First-principles data

TiTc2Te [Fm-3m] by DFT-r2SCAN -> volume of the conventional unit cell 248.5 Å³, number of formula units Z 4
Co12ZnAl3 [P4/mmm] by PET-OMat-S (machine-learned potential) -> unit-cell volume (Z = 1) 183.0 Å³
strontiofluorite (strontium fluoride) by PBE+D3 -> cell volume (Z = 4) 196.8 Å³
SrLaCuSe2S [Cmcm] by r2SCAN+rVV10 -> conventional cell volume 595.2 Å³, number of formula units Z 4, volume per atom 24.80 Å³
KTl3Br4 [Pm-3m] by r2SCAN+rVV10 -> cell volume 285.8 Å³, number of atoms in the cell 8
hexagonal lanthanum oxysulfide by DFT-r2SCAN -> volume of the conventional unit cell 99.35 Å³, number of formula units Z 1
BC2P [P2221] by DFT-PBE -> unit-cell volume (8 atoms) 66.76 Å³
HgSe6Br2 [C2/m] by optB86b-vdW -> unit cell volume (Z = 2) 489.1 Å³
Mn2GaSi [Cmcm] by DFT-r2SCAN -> conventional cell volume (Z = 8) 432.0 Å³
Zn2SSe [P3m1] by LDA+U -> cell volume V 78.65 Å³, number of formula units Z 1, volume per atom 19.66 Å³
NaY2AgSe4 [P2/m] by r2SCAN0 -> cell volume (8 atoms) 197.1 Å³
Ag2AuSn [Pmm2] by MACE-MPA-0 (machine-learned potential) -> unit cell volume 156.1 Å³, number of formula units Z 2, volume per atom 19.52 Å³